r2SCAN+rVV10 gives Al1 Ga1 Mn1 Se4 (I-4, #82) a Ga quadrupolar coupling constant CQ (absolute value) of 2.59 MHz, a highest Ga NQR frequency of 1.30 MHz, an electric field gradient Vzz at Al of -0.138 ×10²¹ V/m², an EFG asymmetry parameter η at the Al site of 0.03, an Al quadrupolar coupling constant CQ (absolute value) of 0.489 MHz and a highest Al NQR frequency of 0.147 MHz.